DFT results

* SrCo2F6 (space group P-31m), at 300 K: r2SCAN+U κL along a in a single 100 nm grain 3.0 W m-1 K-1, κL ∥ b (within one 100 nm grain) 3.0 W m-1 K-1, κL along c in a single 100 nm grain 2.5 W m-1 K-1
* HgSrAsI (space group R-3m, No. 166): r2SCAN+D3(BJ) atomic volume 32.6 A^3/atom
* Rh2BaSi9 (space group C2/c, No. 15): DFT (r2SCAN) G-modulus 78.9 GPa, tensile modulus 194 GPa, Poisson's ratio σ 0.23, theoretical density 4.75 g/cm³, bulk modulus −V(∂P/∂V) 119 GPa, elastic anisotropy (universal index) 0.03
* Rh2BaGe4S6 (space group Pbca, No. 61): DFT (r2SCAN) G-modulus 49.5 GPa, tensile modulus 123 GPa, Poisson's ratio σ 0.24, theoretical density 5.27 g/cm³, bulk modulus −V(∂P/∂V) 79.6 GPa, elastic anisotropy (universal index) 0.56 [lab value: Rh2BaGe4S6 (orthorhombic): density 5.36 g/cm³ (calculated from X-ray cell)]
* Na8SrCaC6N12 (space group Pm-3m, No. 221): DFT (r2SCAN) theoretical density 2.35 g/cm³, cohesive energy of the solid 4.83 eV/atom
* CuBaSb2 (space group Cmcm, No. 63): r2SCAN+rVV10 per-atom electron population of the occupied Sb(5p) states 4.0, centroid of the occupied Sb 5p PDOS (EF = 0) -2.90 eV
* AlI3 (space group P21/c, No. 14): r2SCAN+rVV10 ΔEf -0.74 eV/atom [lab value: formation enthalpy -314.6 kJ/mol (298.15 K)]
* ordered Ni3Si0.5Ge0.5 (space group R-3m, No. 166), +0.5% uniaxial strain along [0001]: DFT-PBEsol atomic volume 10.7 A^3/atom